Simulation summary

1. NiPtCu8 (P4/m), +1.6% biaxial strain in the (001) plane: PET-MAD-S 1.6 (machine-learned potential) atomic volume 11.9 A^3/atom
2. SnAsTe3 (R3m): r2SCAN meta-GGA B_0 26 GPa
3. C10H12N2O4S (P-1): r²SCAN+rVV10 electron effective mass 2.70 m_0
4. Pt in place of Ti at the interface of TiN(111) on 4H-SiC(0001), 3.05×10¹⁴ per cm²: r2SCAN meta-GGA (remark: the cell has a built-in field; a lone dopant may differ; an idealized interface; this method failed its lab check on Si and Ge) electron Schottky barrier height 1.25 eV, Φ_Bp 1.35 eV
5. YInGa2S6 (C2/c): r2SCAN meta-GGA 4p-projected electron count per Ga site in the occupied bands 1.6, 3p-projected electron count per S site in the occupied bands 4.7, barycentre of the filled part of the S 3p band referenced to the valence band edge E_v -2.22 eV
6. Y2NiOs3 (R-3m): r2SCAN meta-GGA theoretical bandgap energy 0.00 eV
7. CaRu6P4 (P-6m2): r2SCAN meta-GGA (remark: metallic, and in good metals electrons carry most of the heat) Pugh's ratio B/G 2.18, speed of longitudinal sound waves 6.75 km s⁻¹, transverse wave speed c_T 3.60 km s⁻¹, v_m 4.02 km s⁻¹, Θ_D 498 K, glass limit of κ_lat 1.3 W/(m·K)
8. Pd6Ag3Sb (P21/m): r2SCAN meta-GGA DOS(E_F) (with SOC) 0.32 per eV per atom
9. YO2 (P-1), at 300 K: r2SCAN meta-GGA 50% quantile of the κ_L-weighted phonon frequency distribution for a 100 nm grain size 93 1/cm, 90% quantile of the κ_L-weighted phonon frequency distribution for a 100 nm grain size 255 1/cm
10. Sr2CoFeO6 (I4/mmm): r²SCAN+U spectral width of the indefinite-permittivity range 0.00 eV, average interband ε₂ between 800 and 2500 nm 14
11. ordered Hf0.75Ti0.25Ir (Imm2), biaxial ε_∥ = -0.5%, (100) plane: MACE-MPA-0 (machine-learned potential) (remark: without LO-TO splitting) highest phonon wavenumber at q = 0 (without LO–TO splitting) 224 1/cm
12. Ca2CdSeO6 (R-3): DFT-LDA theoretical bandgap energy 1.68 eV